- monoclinic FeZrO2(O2) [Pc, monoclinic]: r2SCAN+U net magnetic moment μ 0.00 Bohr magnetons per atom